{"compound": "tetragonal Pd3AgS4", "space_group": "P4_2/m", "method": "r2SCAN+rVV10", "net magnetic moment [μB/formula unit]": 0.00}
{"compound": "Zr2FeCu", "space_group": "Fm-3m", "method": "r2SCAN", "net magnetic moment [μB/formula unit]": 0.29}
{"compound": "Ni8MgMn3Sn4", "space_group": "Pm-3m", "method": "PBE", "remark": "another spin order may be lower", "net magnetic moment [μB/formula unit]": 11.96}
{"compound": "orthorhombic Ni3Y2Ge3Si2", "space_group": "Ibam", "method": "PBE", "net magnetic moment [μB/formula unit]": 0.00}
{"compound": "tetragonal Fe2YGe2", "space_group": "I4/mmm", "method": "HISS", "remark": "doubtful: the run may have ended in a false, metastable or unconverged electronic or spin state", "net magnetic moment [μB/formula unit]": 2.38}
{"compound": "orthorhombic Sn2AlCa2Li", "space_group": "Pmc2_1", "method": "PBE", "net magnetic moment [μB/formula unit]": 0.00}
{"compound": "tetragonal In4Ir5Fe", "space_group": "P4/mmm", "method": "PBEsol", "remark": "other calculations of this phase find no net moment", "net magnetic moment [μB/formula unit]": 3.96}
{"compound": "monoclinic Ti5MgCs2O12", "space_group": "C2", "method": "r2SCAN+rVV10", "net magnetic moment [μB/formula unit]": 0.00}
{"compound": "kesterite SnZnNa2S4", "method": "r2SCAN+rVV10", "net magnetic moment [μB/formula unit]": 0.00}
{"compound": "monoclinic TaCu16Y7O32", "space_group": "C2", "method": "r2SCANh", "remark": "the magnetic order is undecided", "net magnetic moment [μB/formula unit]": 0.00}
{"compound": "SrCaFeGeO6", "space_group": "F-43m", "method": "BEEF-vdW", "remark": "another spin order may be lower", "net magnetic moment [μB/formula unit]": 4.0}
{"compound": "orthorhombic MoTiLiS4", "space_group": "Imma", "method": "r2SCAN", "net magnetic moment [μB/formula unit]": 0.00}
{"compound": "cubic Ag3V", "space_group": "Pm-3m", "method": "PBEsol", "remark": "another spin order may be lower", "net magnetic moment [μB/formula unit]": 3.45}
{"compound": "rhombohedral BiAuCa", "space_group": "R3m", "method": "r2SCAN", "net magnetic moment [μB/formula unit]": 0.00}
{"compound": "LaMn2Ge2", "space_group": "I4/mmm", "method": "LDA", "remark": "other calculations of this phase find no net moment", "net magnetic moment [μB/formula unit]": 3.61}
{"compound": "NaAgBaCrV2O8", "space_group": "P3m1", "method": "HSE06", "remark": "another spin order may be lower", "net magnetic moment [μB/formula unit]": 4.00}